r2SCAN gives tetragonal Hf$_{2}$V$_{2}$Ru [I4/mmm, tetragonal] a principal EFG component V$_{zz}$ at the Hf site of 3.35 ×10²¹ V/m², an asymmetry parameter η of the Hf EFG tensor of 0.06, an absolute value of the nuclear quadrupole coupling constant of hafnium of 273 MHz, a highest-frequency Hf NQR line of 58.5 MHz, a principal EFG component V$_{zz}$ at the V site of 2.18 ×10²¹ V/m² and an asymmetry parameter η of the V EFG tensor of 0.47.
r2SCAN gives orthorhombic Cu$_{3}$Zn$_{5}$ [Cmmm, orthorhombic] a width of the energy range where the principal components of Re ε differ in sign of 0.00 eV and an avg. Im ε$_{inter}$ for λ from 800 to 2500 nm of 3.1.
r2SCAN gives cubic Co$_{3}$Al$_{3}$Si$_{4}$ [Im$\bar{3}$m, cubic] an electron-phonon resistivity at 300 K of 30.0 uOhm cm.
HSE06 predicts that a vacant germanium site in rhombohedral CuGePS [R3m, rhombohedral] has a (-/0) CTL above the VBM of 0.05 eV, a (-/0) CTL below the CBM of 0.59 eV, a (2-/-) CTL above the VBM of 0.19 eV and a (2-/-) CTL below the CBM of 0.45 eV.